DFT results

Compound; Symmetry; Functional; Result
H2Mg2O3; P-3m1; DFT (LDA); "unit cell volume 55.91 Å³; number of atoms in the cell 7"
BiGeS4Sb; I-4m2; PW91; "volume of the conventional unit cell 351.8 Å³; number of atoms in the cell 14"
Hf5Sb4; P6_3/mcm; r2SCAN+SOC; conventional cell volume (18 atoms) 388.6 Å³
AsIrLa; I4_1md; DFT-r2SCAN; volume of the conventional unit cell (Z = 4) 265.9 Å³
ordered Al0.5In1.5GeS; C2; DFT-r2SCAN; "unit cell volume 419.6 Å³; number of atoms in the cell 16; volume per atom 26.22 Å³"
AuI7Sn2; P-1; DFT-r2SCAN; unit cell volume (Z = 1) 403.0 Å³
Ac2BaSbTe3Y; P4/mmm; r2SCAN+rVV10; "unit cell volume 292.7 Å³; number of formula units Z 1"
Au2BaBiIn; I-4m2; DFT-PBEsol; "unit cell volume 268.6 Å³; number of formula units Z 2"
RbOH·H2O; Cmc2_1; rev-vdW-DF2; unit cell volume (Z = 4) 277.2 Å³
Al3B4N7; R3m; DFT-r2SCAN; unit-cell volume (hexagonal axes, 42 atoms) 329.8 Å³
AsCrHf9W3; P6_3/mmc; DFT-PBE; "cell volume 559.2 Å³; number of atoms in the cell 28"
CuNaSe; P4/nmm; DFT-r2SCAN; unit cell volume (6 atoms) 112.7 Å³
VGa2; P6222; DFT-HSE06; volume of the unit cell (Z = 3) 133.8 Å³
AuCuSn8; C222; DFT-r2SCAN; volume of the conventional unit cell (20 atoms) 494.8 Å³
NbPt3; P4/mmm; DFT (LDA); volume of the conventional unit cell (4 atoms) 60.59 Å³
Ge2STe; Cm; DFT-PBEsol; "conventional cell volume 181.2 Å³; number of formula units Z 2; volume per atom 22.65 Å³"
LaPPb2S6; C2/m; PET-MAD-S 1.6 (machine-learned potential); cell volume V (20 atoms) 481.2 Å³
NbS; P-6m2; DFT-PBEsol; unit-cell volume (Z = 1) 30.34 Å³
N2Y3; R-3m; vdW-DF3-opt1; volume of the conventional unit cell (hexagonal axes, 15 atoms) 271.2 Å³
Ge4PtSe2Te3; Cm; PET-MAD-S 1.6 (machine-learned potential); "volume of the unit cell 479.6 Å³; number of atoms in the cell 20"
MgNNa; Ama2; DFT-PBEsol; unit cell volume (Z = 4) 203.8 Å³
GaHf3Ni6Zn2; Immm; HSEsol; "volume of the unit cell 320.5 Å³; number of atoms in the cell 24; volume per atom 13.35 Å³"
Li2Nb2OSe3; P3m1; DFT-PBEsol; "unit cell volume 124.3 Å³; number of formula units Z 1"
Ba3SrIn4N4; I4mm; DFT-r2SCAN; "cell volume 557.4 Å³; number of formula units Z 2; volume per atom 23.23 Å³"